PbPdBr₆ (C2/c, #15) / r2SCAN+rVV10 / average Bader volume of Pb: 24.5 Å^3 / average Bader volume of Pd: 14.1 Å^3 / average Bader volume of Br: 32.5 Å^3
Sr₃Al₅P (Pmmn, #59) / r2SCAN / formation enthalpy: -0.52 eV atom⁻¹
O interstitial at the A-type NiSi₂(111)/Si(111) interface, areal density 1.95 × 10¹⁴ cm⁻² / HSE06 (remark: an idealized interface; the same calculation in r2SCAN failed its lab check) / n-type Schottky barrier ΦBn: 0.77 eV / φB,p: 0.38 eV
P21/c Pd7Se2(100) on P63/mmc WS2(0001) / r2SCAN+rVV10 with HSE06 band edges (remark: this method failed a lab check: a barrier's change between two metals on one substrate) / ΦBn: 0.85 eV / ΦBp: 0.66 eV
half-Heusler ZrCoSb (F-43m) / r2SCAN / computed Eg (direct): 1.96 eV / computed E_gap with SO coupling: 1.22 eV
Ba₅Si (C2/m, #12) / r2SCAN / plasma frequency: 1.14 eV / square root of the mean-square Fermi velocity: 2.18 ×10⁵ m/s / interconnect figure of merit ρλ: 89.5 ×10⁻¹⁶ Ω m² / plasma frequency along the direction where it is lowest: 0.94 eV / maximum Drude plasma frequency: 1.29 eV / ρλ along the most favorable axis: 72.2 ×10⁻¹⁶ Ω m²
PbBPO5 (P3121), neutral Li interstitial, 24-atom cell, from the pure elements / r2SCAN+rVV10 / formation energy: 0.62 eV
K2N2SO5 (Pnma) / r2SCAN / energy above the ground-state hull: 306 meV atom⁻¹ / atomization energy per atom: 4.01 eV atom⁻¹ / theoretical density: 2.58 g cm⁻³
In₂CrN₃ (C2/m, #12) / PBEsol / Hill shear modulus: 109.7 GPa / aggregate Young's modulus Y (VRH): 277.6 GPa / maximum phonon frequency at Γ (simulation cell): 618.8 1/cm / maximum atom-resolved spin moment: 2.644 Bohr magnetons / Voigt-Reuss-Hill Poisson ratio ν_VRH: 0.266 / vL (polycrystal): 6.611 km/s
Hg2USe2 (C2/m) / r2SCAN+rVV10 / mean imaginary part of the interband dielectric function from 800 to 2500 nm: 5.6
Cd₄Al₆O₁₂Te (I-43m, #217), negative charge carriers (e⁻) / HSE06+SOC / maximum power factor divided by relaxation time at 300 K: 2.5 ×10¹⁰ W/(m K² s) / maximum power factor divided by relaxation time at 600 K: 6.8 ×10¹⁰ W/(m K² s) / maximum power factor divided by relaxation time at 900 K: 12 ×10¹⁰ W/(m K² s)
ε-Cu₃Sn (Pmmn, #59), +1.6% equibiaxial strain in (001) / r2SCAN / electronic DOS in a window of about ±0.2 eV centered on the Fermi energy: 0.247 states/eV per atom / E(ε) − E(0): 3.236 meV atom⁻¹ / average in-plane normal stress (+ tensile, − compressive): 2.099 GPa
Mg₂SiGe₂ (Cm, #8) / BEEF-vdW / electronic DOS in a window of about ±0.2 eV centered on the Fermi energy: 0.290 states/eV per atom
Tl₂HfBr₂Cl₄ (C2/m, #12) / r2SCAN+rVV10 / abs(CQ) for Cl: 7.47 MHz / highest Cl NQR frequency: 3.76 MHz
Cs3Sb2I9 (P-3m1) / HSEsol / computed Eg: 1.82 eV [measured: band gap = 2.05 eV (layered perovskite)]
YMg₄Co (Pmma, #51) / r2SCAN / plasma frequency: 3.15 eV / square root of the mean-square Fermi velocity: 4.51 ×10⁵ m/s / interconnect figure of merit ρλ: 24.1 ×10⁻¹⁶ Ω m² / plasma frequency along the direction where it is lowest: 2.20 eV / maximum Drude plasma frequency: 3.83 eV / ρλ along the most favorable axis: 17.0 ×10⁻¹⁶ Ω m²